formula  space group  system  measured  functional  remark  result
rhombohedral SrY2Rh9  R-3m, No. 166  -  -  DFT (r2SCAN)  -  ħω_p 3.55 eV; vF,rms 2.98 ×10⁵ m/s; resistivity–mean free path product (ρλ) 12.8 ×10⁻¹⁶ Ω m²; lowest plasma frequency ωp 3.05 eV; largest principal value of ωp 3.78 eV; product of bulk resistivity and mean free path (ρ0λ) along the optimal axis 12.1 ×10⁻¹⁶ Ω m²
beta-Ga2O3  C2/m, No. 12  Al–S defect pair (AlGa–SO)  -  DFT (r2SCAN)  Al_Ga–S_O(+6) can rearrange into a lower defect; Al_Ga–S_O(+6) may not be converged; the host may rearrange around Al_Ga–S_O(+4); the host may rearrange around Al_Ga–S_O(+6)  (+6/+4) charge transition level above the VBM -0.37 eV
scheelite-type BaMoO4  -  -  formation enthalpy -370 kcal/mol (298 K)  hybrid DFT (HSE06)  -  formation energy from the elements -2.62 eV/atom
CuNiSbS3  P212121  -  -  r2SCAN+rVV10  -  magnetization M 0.00 μ_B/atom
CsMnF4  P4/n  -  -  hybrid DFT (HSE06)  -  calculated Eg 3.66 eV
monoclinic Ga2AlCrSe6  C2/c, No. 15  -  -  DFT (r2SCAN)  -  E_above_hull 79 meV atom⁻¹; cohesive energy 3.54 eV/atom; density 5.16 g/cm³
3R-Lu2CCl2  -  -  -  r2SCAN+rVV10  -  E_above_hull 0.0 meV atom⁻¹; cohesive energy 5.78 eV/atom; density 7.18 g/cm³
rhombohedral PdCoO2(0001)/hexagonal BaAg5(0001) stack  -  -  -  r2SCAN+rVV10  -  work of separation 3.38 J m-2; shortest interatomic distance across the interface 2.17 Å; contact potential difference V_CPD 4.82 eV
orthorhombic BaSrYBiO6  P222, No. 16  -  -  DFT (r2SCAN)  -  Vzz at the Y nucleus 0.50 ×10²¹ V/m²; Y quadrupolar asymmetry parameter ηQ 0.90; Vzz at the Bi nucleus 0.65 ×10²¹ V/m²; Bi quadrupolar asymmetry parameter ηQ 0.63; absolute value of the nuclear quadrupole coupling constant of bismuth 6.60 MHz; highest Bi NQR frequency 1.06 MHz
YPa4S5  I4/m  -  -  hybrid DFT (HSE06)  -  calculated Eg 0.00 eV
rhombohedral Ba2Pd6SbAs  R-3m, No. 166  -  -  DFT (r2SCAN)  -  second-order elastic constant C11 127 GPa; second-order elastic constant C12 64.3 GPa; second-order elastic constant C13 70.5 GPa; second-order elastic constant C33 105 GPa; second-order elastic constant C44 20.6 GPa; second-order elastic constant C14 -11.3 GPa
tetragonal AgPdRhF6  P4_2nm, No. 102  -  -  DFT (r2SCAN)  -  formation energy from the elements -1.51 eV/atom
cubic ScPtSb(100) on top of cubic Ge(100)  -  -  -  r2SCAN+rVV10 with HSE06 band edges  -  valence-band edge of the film above that of the substrate 0.12 eV; conduction-band edge of the film above that of the substrate 0.22 eV
CoAgCu  C2/m  (110) surface, 10.1 Å film  -  DFT (r2SCAN)  -  DOS near EF (about ±0.2 eV) 0.469 states/eV per atom; spin polarization near the Fermi level -42.32 %; maximum site-projected spin moment 2.061 μ_B
Pd5Pb3  C2/c  -  -  DFT (r2SCAN)  -  formation energy from the elements -0.29 eV/atom
Zn4SeS2Te  I-4  +2% biaxial strain in the (100) plane  -  DFT (PBEsol)  without LO-TO splitting  highest-frequency Γ mode without LO–TO splitting 298 1/cm
MgCdZnSe3  Cm  -  -  mTASK  -  average electron effective mass 0.22 m₀
Zr3Rh2PdZnIn2  Amm2  -  -  DFT (r2SCAN)  -  number of 4d electrons per zirconium atom in filled states 3.0; zirconium 4d band centre (filled states only, Fermi level at zero) -2.24 eV; number of 4d electrons per rhodium atom in filled states 8.3; rhodium 4d band centre (filled states only, Fermi level at zero) -2.79 eV; number of 4d electrons per palladium atom in filled states 9.3; palladium 4d band centre (filled states only, Fermi level at zero) -3.57 eV
hexagonal SrCu  P6_3/mmc, No. 194  -  -  rev-vdW-DF2  -  barrier height for layer gliding 1.61 meV Å⁻²; barrier height for layer gliding (at the higher-barrier gap where there are two) 1.61 meV Å⁻²
monoclinic Ba2SrCaSe4  P2/m, No. 10  neutral vacancy on the Se sublattice (VSe) (next to 3 Ba, 1 Ca and 2 Sr), pure-element reservoirs, 32-atom supercell  -  BLYP  doubtful: it includes the strain energy of another functional's geometry  formation energy 5.62 eV
monoclinic Ba6TeSe3S2  C2/m, No. 12  -  -  r2SCAN + SOC  -  spin-orbit-induced spin splitting in the valence band 0.00 meV; valence-band spin-splitting constant 0.00 eV Å; spin-splitting energy ΔE (CB) 0.00 meV; k-linear conduction-band spin-splitting coefficient 0.00 eV Å
orthorhombic Lu2Fe4GeSiC2  Pmma, No. 51  -  -  PBEsol+DMFT at 600 K with a fixed double counting  -  magnetic-ion PDOS normalized to the total DOS at the poorer DMFT gap edge (0 when the gap is absent or determined by a wide band) 0.00 %
triclinic RbMn(CO3)2  P-1, No. 2  -  -  r2SCAN+U  -  E_above_hull 0.0 meV atom⁻¹; density 3.29 g/cm³
triclinic Sc4Ti3O12  P-1, No. 2  -  -  DFT (r2SCAN)  -  mean Bader charge on scandium atoms 2.11 e; mean Bader charge on titanium atoms 2.34 e; mean Bader charge on oxygen atoms -1.29 e
rhombohedral AuScS2  R3m, No. 160  -  -  DFT (r2SCAN)  -  average electron effective mass 0.47 m₀
tetragonal AuCu3  I4/mmm, No. 139  uniaxial [001] strain of +4.5%, laterally clamped  -  DFT (r2SCAN)  -  mean nearest-neighbor separation 2.646 Å; d_min(Cu–first shell) 2.646 Å; longest center-to-vertex distance in the Cu coordination polyhedron 2.703 Å
monoclinic LaPtGe3  P2/m, No. 10  -  -  DFT (r2SCAN)  -  volume-normalised absorption cross-section of a small spherical particle in water over 400–700 nm 14 μm²/μm³; volume-normalised absorption cross-section of a small spherical particle in water over 700–1350 nm 5.5 μm²/μm³
hexagonal BaTh3As4  P6_3/mmc, No. 194  -  -  anisotropic Eliashberg theory in r2SCAN  -  Tc (anisotropic Eliashberg, r2SCAN) 0.0 K
MoTeS/MoSe2 bilayer  -  -  -  HSE06 with r2SCAN's spin-orbit shift  -  calculated Eg(bottom layer) 1.795 eV; calculated Eg(top layer) 1.490 eV
tetragonal Ca2InSn  P4/mmm, No. 123  -  -  DFT (r2SCAN)  -  ħω_p 5.78 eV; vF,rms 9.03 ×10⁵ m/s; resistivity–mean free path product (ρλ) 13.7 ×10⁻¹⁶ Ω m²; lowest plasma frequency ωp 5.45 eV; largest principal value of ωp 5.94 eV; product of bulk resistivity and mean free path (ρ0λ) along the optimal axis 13.0 ×10⁻¹⁶ Ω m²
rhombohedral Nb3MoC4  R-3m, No. 166  -  -  PET-MAD-S 1.6 (machine-learned potential)  -  arithmetic mean of the Voigt and Reuss shear moduli 115.9 GPa; VRH-averaged elastic modulus E 301.8 GPa; C11 401.1 GPa; C12 163.4 GPa; C13 200.2 GPa; C33 351.1 GPa
tetragonal Sr2Zn4AlGe3  P-4m2, No. 115  neutral vacancy on the Zn sublattice (VZn) (site 3 of 3), supercell size: 30 atoms  -  BEEF-vdW  doubtful  DOS near EF (about ±0.4 eV) 0.280 states/eV per atom